| formula | space group | method | remark | ΔE_f [eV atom⁻¹] | experimental value |
|---|---|---|---|---|---|
| KGeO6I | P312 | DFT (PBEsol) | - | -1.18 | - |
| SnSTe | P2/m | PET-OMAD-S (machine-learned potential) | doubtful: it includes the strain energy of another functional's geometry | -0.22 | - |
| Ca2CoPoO6 | P21/c | r²SCAN+U | - | -2.03 | - |
| alpha-Mg3Sb2 | - | r²SCAN+rVV10 | - | -0.49 | formation enthalpy = -68 kcal/mol |
| CdH2I2 | I4/mcm | r²SCAN+rVV10 | - | -0.41 | - |
| Dy2Co2Sn | Immm | DFT (r2SCAN) | - | -0.38 | - |
| Au2CdPbS2Se2 | Fmm2 | vdW-DF3-opt1 | doubtful: it includes the strain energy of another functional's geometry | -0.15 | - |
| K3NbS4 | Pnma | r²SCAN+rVV10 | - | -1.45 | - |
| TiNi2P2 | P-3m1 | WC | - | -0.85 | - |
| Pb3SnTe4 | P4/mmm | r²SCAN+rVV10 | - | -0.43 | - |
| HfFeRhTl | F-43m | RPA@r²SCAN | - | -0.19 | - |
| Ba2RhCu | Amm2 | DFT (r2SCAN) | - | -0.15 | - |
| BeHg2ZnTe4 | P-4m2 | PET-MAD-S 1.6+D3(BJ) (machine-learned potential) | - | -0.32 | - |
| CClP | I4mm | RPA@r²SCAN | - | 0.69 | - |
| LaYIn2S6 | Pmn21 | r²SCAN+SOC | - | -1.61 | - |
| CeGdH2Br4 | P-6m2 | r²SCAN+rVV10 | - | -1.73 | - |
| BaCa2MgPd | P4/mmm | DFT (r2SCAN) | - | -0.31 | - |
| Y3MgAl2 | P-3m1 | r²SCAN+rVV10 | - | -0.37 | - |
| SrBi4Ti4O15 | Cmcm | hybrid DFT (HSE06) | - | -2.34 | - |
| Mg2ScWO6 | R3 | SCAN+rVV10 | doubtful: it includes the strain energy of another functional's geometry | -2.95 | - |
| Ca2ScMoO6 | C2/m | DFT (r2SCAN) | doubtful: it includes the strain energy of another functional's geometry | -3.11 | - |
| Ni4MnRe2As4TeO26 | P3 | r²SCAN+U+rVV10 | - | -1.49 | - |
| BaAu2Sb2 | P21/m | r²SCAN+rVV10 | - | -0.67 | - |
| Ba2MgGa3Ge4 | P-4m2 | DFT (r2SCAN) | - | -0.44 | - |
| SmAgUO5 | P21/c | r²SCAN+rVV10 | - | -2.93 | - |
| Y7Th2C3N3F6 | P3m1 | DFT (r2SCAN) | - | -2.43 | - |
| SrAg4P2 | R-3m | SCAN | doubtful: it includes the strain energy of another functional's geometry | -0.33 | - |
| Pa2AuZn3 | Fmmm | DFT (r2SCAN) | - | -0.25 | - |
| Pd2CuIn | P4/mmm | DFT (r2SCAN) | - | -0.43 | - |
| Hg2PdF8 | C2/m | DFT (r2SCAN) | - | -1.55 | - |
| La2Rh4NiPtB2 | I4/mmm | DFT (r2SCAN) | - | -0.71 | - |
| Ca2YC6 | Immm | DFT (r2SCAN) | - | -0.21 | - |